## cubic cesium hexafluoroaluminate
DFT-r2SCAN results
unit cell volume: 795.2 Å³
number of atoms in the cell: 40

## NaCl-type neodymium nitride
AM05 results
unit cell volume (8 atoms): 133.4 Å³

## Ni6Mo2Sb2O17 (space group R32)
r2SCAN+U+rVV10 results
unit cell volume (hexagonal axes): 948.5 Å³
number of formula units Z: 3
volume per atom: 11.71 Å³

## CaAl2O4 (space group P21/m)
DFT-HSE06 results
unit cell volume (Z = 2): 144.8 Å³

## germanium diselenide (GeSe$_2$) (space group C222$_1$, no. 20)
DFT-r2SCAN results
unit cell volume (Z = 8): 739.5 Å³

## Zr2CoNi (space group Fm-3m)
DFT-r2SCAN results
unit cell volume (Z = 4): 263.4 Å³

## NdPtAl (space group Pnma, no. 62)
DFT-r2SCAN results
unit cell volume (Z = 4): 250.7 Å³
volume per atom: 20.89 Å³

## Li$_2$FeO$_3$ (space group Fdd2, no. 43)
r2SCAN+U results
unit cell volume (96 atoms): 817.9 Å³

## 3R-molybdenum diselenide
r2SCAN+rVV10 results
unit cell volume (hexagonal axes): 185.8 Å³
number of atoms in the cell: 9

## MgMnPt2 (space group P4/mmm)
DFT-r2SCAN results
unit cell volume (Z = 1): 60.48 Å³

## thallium gallium diselenide (TlGaSe$_2$) (space group I4/mcm, no. 140)
DFT (LDA) results
unit cell volume (16 atoms): 387.0 Å³

## PtCu$_2$ (space group P-3m1, no. 164)
DFT-PBE results
unit cell volume (3 atoms): 40.35 Å³
volume per atom: 13.45 Å³

## C$_{15}$H$_9$NO$_3$ (space group P-1, no. 2)
r2SCAN+rVV10 results
unit cell volume (Z = 2): 515.8 Å³
volume per atom: 9.210 Å³

## Rb5KSOTe (space group P4mm)
SevenNet-l3i5 (machine-learned potential) results
unit cell volume (9 atoms): 416.0 Å³

## KLiCd$_3$S$_4$ (space group R3m, no. 160)
HSEsol results
unit cell volume (hexagonal axes): 635.0 Å³
number of atoms in the cell: 27

## Pt$_2$BeGa (space group Fm-3m, no. 225)
optB88-vdW results
unit cell volume: 222.5 Å³
number of atoms in the cell: 16
volume per atom: 13.90 Å³

## Y$_4$Ag$_4$SeS$_3$Te$_4$ (space group Pm, no. 6)
DFT-HSE06 results
unit cell volume: 417.9 Å³
number of formula units Z: 1

## α-spodumene (LiAlSi$_2$O$_6$)
DFT-HSE06 results
unit cell volume: 390.4 Å³
number of atoms in the cell: 40

## C$_{18}$H$_{16}$N$_2$O$_4$ (space group P-1, no. 2)
r2SCAN+D3(BJ) results
unit cell volume: 369.7 Å³
number of atoms in the cell: 40

## sodium peroxide (NaO) (space group C2/m, no. 12)
PET-OMat-S+D3(BJ) (machine-learned potential) results
unit cell volume (8 atoms): 108.5 Å³
volume per atom: 13.56 Å³

## strontium tellurite (SrTeO$_3$) (space group P2$_1$/m, no. 11)
DFT-r2SCAN results
unit cell volume (10 atoms): 165.6 Å³
volume per atom: 16.56 Å³

## Ca$_3$Mn$_4$Sc$_2$O$_{11}$ (space group Cm, no. 8)
r2SCAN+U results
unit cell volume: 458.8 Å³
number of atoms in the cell: 40

## titanium trichloride (TiCl$_3$) (space group C2/m, no. 12)
r2SCAN+U+rVV10 results
unit cell volume: 387.5 Å³
number of formula units Z: 4

## silver selenide (Ag$_2$Se) (space group P2$_1$/c, no. 14)
DFT-r2SCAN results
unit cell volume: 249.0 Å³
number of atoms in the cell: 12
volume per atom: 20.75 Å³